Simulation summary

Calculations on HfPdGa2 [P4/mmm] with r²SCAN yield an ε2 at 0.5 eV excluding the intraband (Drude) term of 26, an ε2 at 0.75 eV excluding the intraband (Drude) term of 41, an ε2 at 1 eV excluding the intraband (Drude) term of 32, an ε2 at 1.25 eV excluding the intraband (Drude) term of 22, an ε2 at 1.5 eV excluding the intraband (Drude) term of 19 and an ε2 at 2 eV excluding the intraband (Drude) term of 17.
Calculations on hexagonal Hf₅Si₃ [#193] with r²SCAN yield an ε2 at 0.5 eV excluding the intraband (Drude) term of 48, an ε2 at 0.75 eV excluding the intraband (Drude) term of 37, an ε2 at 1 eV excluding the intraband (Drude) term of 25, an ε2 at 1.25 eV excluding the intraband (Drude) term of 22, an ε2 at 1.5 eV excluding the intraband (Drude) term of 24 and an ε2 at 2 eV excluding the intraband (Drude) term of 23.